{"formula": "SrMgZnAl2", "sg": "Imm2", "xc": "r2SCAN", "resistivity times mean free path along worst axis [×10⁻¹⁶ Ω m²]": 16.7}
{"formula": "Ti5CoGa4", "sg": "P4/mmm", "xc": "r2SCAN", "resistivity times mean free path along worst axis [×10⁻¹⁶ Ω m²]": 55.9}
{"formula": "SrIr2Ge2", "sg": "I4/mmm", "xc": "r2SCAN", "resistivity times mean free path along worst axis [×10⁻¹⁶ Ω m²]": 27.4}
{"formula": "W2FeNi6", "sg": "C2/m", "xc": "r2SCAN", "resistivity times mean free path along worst axis [×10⁻¹⁶ Ω m²]": 22.3}